compound & space group & method & remark & result \\
\hline
BaCd₄Na & F4̄3m, no. 216 & r2SCAN & - & unit cell volume (Z = 4) 661.0 Å³ \\
ScRhCoSi2 & I-4m2 & PBEsol & doubtful: it relaxed to a cell whose proportions differ from the given one's by over 8% & unit cell volume 142.8 Å³; number of atoms in the cell 10 \\
Ir₃Rh & I4/mmm, no. 139 & PET-MAD-S 1.6 (machine-learned potential) & - & unit cell volume (Z = 2) 113.0 Å³ \\
PtSnTe₄ & P2/m, no. 10 & rev-vdW-DF2 & - & unit cell volume (6 atoms) 167.5 Å³ \\
CrF₆K₂Sb & R3̄m, no. 166 & r2SCAN+U & - & unit cell volume (hexagonal axes, 120 atoms) 2183 Å³ \\
VCrB2 & Amm2 & PET-MAD-S 1.6 (machine-learned potential) & - & unit cell volume (Z = 2) 68.54 Å³ \\
CaO₄PbV & I4mm, no. 107 & PBE & - & unit cell volume 183.0 Å³; number of atoms in the cell 14; volume per atom 13.07 Å³ \\
Cs2CrCl4 & Cmce & r2SCAN & - & unit cell volume (Z = 4) 900.8 Å³ \\
Sc3BBi & Cmmm & r2SCAN & - & unit cell volume 418.8 Å³; number of formula units Z 4 \\
BePV₆ & Pm3̄, no. 200 & PBE & - & unit cell volume 98.88 Å³; number of atoms in the cell 8 \\
GeMoS₄ & Imma, no. 74 & rev-vdW-DF2 & - & unit cell volume (24 atoms) 481.6 Å³ \\
Al₅Cu₃Mn₃Zn & P4mm, no. 99 & MACE-MPA-0 (machine-learned potential) & - & unit cell volume (12 atoms) 158.1 Å³; volume per atom 13.17 Å³ \\